Computed values

| Crystal | Symmetry | System | Method | Remark | Result |
|---|---|---|---|---|---|
| CrFe2Pd2 | I4/mmm | - | optB88-vdW | doubtful | D(E) averaged from about 0.2 eV below to about 0.2 eV above EF 1.173 states/eV per atom; spin polarization near the Fermi level -14.59 %; maximum spin magnetic moment on a single atom 2.196 μ_B |
| Lu2GaTe (lutetium gallium telluride) | R-3m, no. 166 | - | optB88-vdW | - | D(E) averaged from about 0.2 eV below to about 0.2 eV above EF 0.374 states/eV per atom; Fermi velocity averaged over the Fermi surface 5.664 10⁵ m/s |
| V2Te | I4/mmm | - | LDA | - | D(E) averaged from about 0.2 eV below to about 0.2 eV above EF 1.280 states/eV per atom; Fermi velocity averaged over the Fermi surface 2.778 10⁵ m/s |
| TaMo4S10 | Cm | sheet, 2 layers | rVV10 | - | D(E) averaged from about 0.2 eV below to about 0.2 eV above EF 0.262 states/eV per atom |
| WSi2 | Cmcm | - | WC | - | D(E) averaged from about 0.2 eV below to about 0.2 eV above EF 0.315 states/eV per atom |
| HfAgZn | - | (100) film, about 8 Å thick (on the ordered crystal's own axes), with Pd for the outermost Ag | PBEsol | - | D(E) averaged from about 0.2 eV below to about 0.2 eV above EF 0.736 states/eV per atom |
| Ta2NbMoP4 | Pmm2 | - | rMS-RPBEl | - | D(E) averaged from about 0.2 eV below to about 0.2 eV above EF 0.345 states/eV per atom |
| Ca-Pd-Cu-Ga compound CaPdCuGa2 | I-4m2, no. 119 | at 2.5 GPa | r²SCAN | - | D(E) averaged from about 0.2 eV below to about 0.2 eV above EF 0.448 states/eV per atom |